Simulation summary

compound & symmetry & system & method & result \\
\hline
Tl$_{2}$KSbCl$_{6}$ & R3 & - & r²SCAN+rVV10 & per-atom electron population of the occupied K(3p) states 6.0; mean energy of the filled potassium 3p states measured from the valence band edge -12.10 eV; per-atom electron population of the occupied Tl(6s) states 2.0; mean energy of the filled thallium 6s states measured from the valence band edge -3.35 eV; per-atom electron population of the occupied Tl(6p) states 0.7; per-atom electron population of the occupied Sb(5s) states 1.9 \\
CaNiAs2O7 & P21/c & - & r²SCAN+U & formation energy from the elements -1.88 eV atom⁻¹ \\
Pt$_{2}$RbS$_{3}$ & R$\bar{3}$m & As$_{S}$ defect, in the growth that favours it most & r²SCAN with HSE06 band edges & formation energy E$_{f}$ of the defect with charge +1 for a Fermi level at the top of the valence band 0.58 eV; formation energy E$_{f}$ of the defect with charge 0 for a Fermi level at the top of the valence band 1.20 eV; formation energy E$_{f}$ of the defect with charge -1 for a Fermi level at the top of the valence band 2.32 eV \\
Y2MgMnC & P4/mmm & - & r²SCAN+SOC & magnetic anisotropy energy density -0.17 MJ/m³ \\